Computed values

titanium oxide Ti9O17 [C2/m] by r²SCAN => unit-cell volume (Z = 2) 582.9 Å³
Ca-Pd compound Ca2Pd3 [Immm] by r²SCAN => unit-cell volume (10 atoms) 209.4 Å³
titanium cadmium silicide Ti2CdSi [Pmmm] by GGA-PBEsol => unit-cell volume (4 atoms) 63.96 Å³
La-Pt-Bi compound LaPtBi2 [P4/nmm] by HSE => unit-cell volume (Z = 2) 219.0 Å³
ZnHgTe2 [P3m1] by HSE => unit-cell volume (8 atoms) 257.3 Å³
potassium scandium gallium oxide K3Sc2GaO6 [C2/m] by r²SCAN => unit-cell volume 315.4 Å³, number of formula units Z 2
CaIn2GeCl6 [R3] by r²SCAN => unit-cell volume (hexagonal axes) 876.2 Å³, number of atoms in the cell 30
NaWO3F [Cmc21] by r²SCAN => unit-cell volume (24 atoms) 318.2 Å³
lithium lutetium selenide LiLuSe2 [P4/mmm] by HSE => unit-cell volume (4 atoms) 87.76 Å³
yttrium scandium boride YSc2B6 [P6/mmm] by r²SCAN => unit-cell volume 96.39 Å³, number of atoms in the cell 9
calcium ruthenium cobalt arsenide CaRuCoAs2 [I-4m2] by r²SCAN => unit-cell volume 176.9 Å³, number of atoms in the cell 10
La-Pd-Au compound La2PdAu [P21/m] by r²SCAN => unit-cell volume 213.8 Å³, number of formula units Z 2
MgHfZrZn [P4mm] by PET-OMat-S (machine-learned potential) => unit-cell volume 82.07 Å³, number of atoms in the cell 4, volume per atom 20.52 Å³
magnesium germanide Mg2Ge [P4/nmm] by MACE-MPA-0 (machine-learned potential) => unit-cell volume 122.8 Å³, number of atoms in the cell 6
tungsten arsenide WAs [P4/nmm] by GGA-PBEsol => unit-cell volume 61.86 Å³, number of atoms in the cell 4
Ca2Pd3Ga [R-3m] by r²SCAN => unit-cell volume (hexagonal axes, 18 atoms) 337.3 Å³, volume per atom 18.74 Å³